crystal	symmetry	theory	remark	magnetic moment [μB/formula unit]
Co2Ag3Cu3	Amm2	r2SCAN	another spin order may be lower	3.48
Sc2Os intermetallic	#139	r2SCAN	-	0.00
calcium cadmium germanide CaCd2Ge2	#139	r²SCAN+rVV10	-	0.00
PtFe2Ni intermetallic	#166	PBEsol	another spin order may be lower	6.29
PbKIF4	#107	r2SCAN	-	0.00
Pd12Cu3Sn4	P63/m	r2SCAN	-	0.00
Ag3Au3In intermetallic	#40	r2SCAN	-	0.00
copper nickel thorium nitride CuNi15Th16N32	#87	r2SCAN	-	0.00